DFT results

According to PBE+D3(BJ), zincblende zinc sulfide (under uniaxial strain of +1% in the [111] direction) has a strain energy per atom of 0.677 meV atom⁻¹ and a longitudinal stress in uniaxial tension (+) or compression (−) of 1.176 GPa.

At the DFT-PBEsol level, HgZn3Se2Te2 (Pmm2) (+1% biaxial strain in the (001) plane) shows a strain energy per atom of 0.819 meV atom⁻¹ and a half-trace of the in-plane stress tensor (compression negative) of 0.595 GPa.

According to PET-OMAD-S+D3(BJ) (machine-learned potential), β-cristobalite silica (I-42d, tetragonal) (under uniaxial strain of +2% in the [001] direction) has a strain energy per atom of 1.331 meV atom⁻¹ and a longitudinal stress in uniaxial tension (+) or compression (−) of 1.492 GPa.

At the MS2 level, GaBP2 (P3m1, trigonal) ((0001) in-plane biaxial strain of +3%) shows a strain energy per atom of 21.35 meV atom⁻¹ and a half-trace of the in-plane stress tensor (compression negative) of 6.927 GPa.

According to rev-vdW-DF2, Ti2PtSe2Te4 (P3m1, trigonal) (-4.5% uniaxial deformation along [11-20], cell otherwise fixed) has a strain energy per atom of 15.02 meV atom⁻¹ and a longitudinal stress in uniaxial tension (+) or compression (−) of -4.356 GPa.

At the PBE+D3 level, GaSb (gallium antimonide) ((110) in-plane biaxial strain of +0.75%) shows a strain energy per atom of 0.899 meV atom⁻¹ and a half-trace of the in-plane stress tensor (compression negative) of 0.752 GPa.

At the DFT-PBEsol level, B1 potassium fluoride (+2% biaxial strain in (001), no Poisson relaxation) shows a strain energy per atom of 2.748 meV atom⁻¹ and a half-trace of the in-plane stress tensor (compression negative) of 1.487 GPa.

At the PET-OMat-S (machine-learned potential) level, ordered Ga0.5Al0.5N (R-3m, rhombohedral) ((11-20) in-plane biaxial strain of -1%) shows a strain energy per atom of 3.106 meV atom⁻¹ and a half-trace of the in-plane stress tensor (compression negative) of -5.573 GPa.

At the DFT (LDA) level, rock-salt PbSe (Fm-3m) (-3% uniaxial strain along [001]) shows a strain energy per atom of 12.59 meV atom⁻¹ and a longitudinal stress in uniaxial tension (+) or compression (−) of -5.321 GPa.

At the DFT-PBEsol level, SnC (P63mc) (-2.4% uniaxial strain along [1-100], other dimensions held) shows a strain energy per atom of 8.302 meV atom⁻¹ and a longitudinal stress in uniaxial tension (+) or compression (−) of -6.705 GPa.

According to SevenNet-l3i5 (machine-learned potential), 3C-silicon carbide (F-43m, cubic) ((110) in-plane biaxial strain of +3%) has a strain energy per atom of 25.60 meV atom⁻¹ and a half-trace of the in-plane stress tensor (compression negative) of 12.68 GPa.

At the PET-OMat-S (machine-learned potential) level, CaMg2Sb2 (P-3m1, trigonal) ((0001) in-plane biaxial strain of -1.5%) shows a strain energy per atom of 3.786 meV atom⁻¹ and a half-trace of the in-plane stress tensor (compression negative) of -1.428 GPa.